DFT results

crystal & symmetry & case & functional & remark & result \\
\hline
Ag7In & Fm-3m & - & r2SCAN & - & elastic constant (C11) 121 GPa; elastic constant (C12) 89.2 GPa; elastic constant (C44) 45.1 GPa \\
In6P2AsSb3 & P3m1 & - & vdW-DF-cx & doubtful: it includes the strain energy of another functional's geometry & formation energy -0.05 eV/atom \\
BaInSn & P63/mmc & - & r2SCAN & - & interband ε2 (3 eV) 12; interband ε2 (5 eV) 5.4 \\
Y4Bi2PTe & P2/m & - & r²SCAN+rVV10 & - & field gradient Vzz (P) -0.71 ×10²¹ V/m²; field gradient's asymmetry (P) 0.26; field gradient Vzz (Te) -4.62 ×10²¹ V/m²; field gradient's asymmetry (Te) 0.29 \\
Sc6Sb3AsSe2 & C2/m & - & r2SCAN & - & colour CIELAB (L*) 67; colour CIELAB (a*) 0.00; colour CIELAB (b*) -4; colour CIELAB (C*) 4 \\
carbon diselenide (CSe2) & Pnma & under 8 GPa pressure & B1WC & - & theoretical band gap 1.55 eV \\
NiOBr & P4/nmm & - & r²SCAN+U+rVV10 & - & width of hyperbolic range 3.17 eV; mean interband ε2 from 800 to 2500 nm 3.0 \\
LaTiAsO & P4/nmm & - & r2SCAN & - & reflectance (450 nm) 32 %; reflectance (550 nm) 27 %; reflectance (633 nm) 21 %; reflectance (650 nm) 22 % \\
Ac4NiAl3O12 & I4/mmm & - & r²SCAN+U & - & formation energy -3.36 eV/atom \\
AgMgF3 & R-3c & holes & r²SCAN with spin–orbit coupling & The holes are so heavy that they may hop rather than move in bands, which the calculation assumes & Seebeck coefficient at 900 K (doping 1e+18 per cm³) 952 μV/K; Seebeck coefficient at 900 K (doping 1e+19 per cm³) 754 μV/K; Seebeck coefficient at 900 K (doping 1e+20 per cm³) 556 μV/K; Seebeck coefficient at 900 K (doping 1e+21 per cm³) 357 μV/K \\
Rh3Zn5 & Cmmm & - & r2SCAN & - & absorption of a small sphere in water (400 to 700 nm) 19 μm²/μm³; absorption of a small sphere in water (700 to 1350 nm) 4.9 μm²/μm³ \\
zinc-blende ZnO & - & - & r2SCAN & - & elastic constant (C11) 176 GPa; elastic constant (C12) 137 GPa; elastic constant (C44) 67.0 GPa \\
C8H4O4Sn & C2 & - & r²SCAN+rVV10 and r²SCAN & - & elastic constant (C46) -2.0 GPa \\
Sr2Pt4Ga3Sb & P-4m2 & - & r2SCAN & - & interband ε2 (0.5 eV) 73; interband ε2 (0.75 eV) 40; interband ε2 (1 eV) 36; interband ε2 (1.25 eV) 27; interband ε2 (1.5 eV) 28; interband ε2 (2 eV) 17 \\
LaMg2H7 & P41212 & at a temperature of 300 K & r2SCAN & - & frequency below which heat is carried in 100 nm grains (50%) 74 cm-1; frequency below which heat is carried in 100 nm grains (90%) 201 cm-1 \\
Dy2NiSn6 & Cmmm & (001) surface, ending in NiSn4 over Dy2Sn2 & r2SCAN & - & work function 4.63 eV \\
Tl3Y5O12 & R-3 & neutral Va_O defect, O-rich & HSE06 & - & formation energy 2.27 eV \\
Rb2Na3ReO6 & C2/m & N_O defect, 8j, frac. coords. 0.22 0.37 0.7 & r²SCAN with HSE06 band edges & - & transition level below conduction band (+3/+2) 3.47 eV; transition level above valence band (+2/+1) 1.61 eV; transition level below conduction band (+2/+1) 1.93 eV; transition level above valence band (+1/0) 1.93 eV; transition level below conduction band (+1/0) 1.61 eV \\
InSb2Te4 & Cmcm & - & HSE06 & - & theoretical band gap 0.00 eV \\
SmCdTl & P63/mmc & - & r2SCAN & metallic, and in good metals electrons carry most of the heat & bulk over shear modulus 1.68; longitudinal sound speed 3.34 km/s; transverse sound speed 1.93 km/s; mean sound speed 2.14 km/s; Debye temperature 215 K; minimum lattice thermal conductivity 0.46 W/(m K) \\
CrNi9Sb2 & P4/mmm & - & r2SCAN & - & magnetisation 0.28 T; spin polarisation at Fermi level 44 % \\
SrCu3O4 & Cmmm & - & r2SCAN & - & bulk modulus 98 GPa \\
crystalline HfAlN2 gate electrode on a-ZrO2, with 4.5 O/nm² at the interface & - & - & r2SCAN & a learned potential made the glass & work function of the parted electrode 5.241 eV \\
SnPbSi2O8 & C2/m & - & LAK & - & theoretical band gap 1.50 eV \\
Sc3NiZn2 & P4/mmm & - & r2SCAN & - & superconducting gap 0.099 meV; London penetration depth 50 nm; coherence length 680 nm; Sommerfeld coefficient with phonon enhancement 14 mJ/(K² mol of formula units); states of both spins at Fermi level 0.68 per eV per atom; plasma energy 4.8 eV \\
CdSnSbP & I212121 & - & HSE06 with spin–orbit coupling & - & hole mass in the heaviest direction 0.40 m_e; hole density of states mass 0.22 m_e; effective density of valence states at 300 K 2.6e+18 per cm³ \\
RhPO5 & C2/c & neutral Va_O defect (site 2 of 3), 28-atom supercell & vdW-DF-cx & - & density of states within about 0.4 eV of the Fermi level 0.397 states/eV per atom; net spin moment of the cell 0.004 μB; largest spin moment on one atom 0.002 μB \\
W2Mn3Fe & P63/mmc & - & r2SCAN & - & states at the Fermi level per eV per atom of its element (W 5d) 0.56; states at the Fermi level per eV per atom of its element (Mn 3d) 0.48; states at the Fermi level per eV per atom of its element (Fe 3d) 0.61 \\
TiCoB2 & P21/c & - & r2SCAN & - & density of states within about 0.4 eV of the Fermi level 0.538 states/eV per atom \\
Ti2TaC2 & C2/c & (10-1) surface & r2SCAN & - & work function 3.92 eV \\
Rb3VBr6 & P21/c & - & r²SCAN+U+rVV10 & - & magnetisation 0.067 T \\
Ti2VCN2 & Imm2 & - & HSE06 & - & theoretical band gap 0.00 eV \\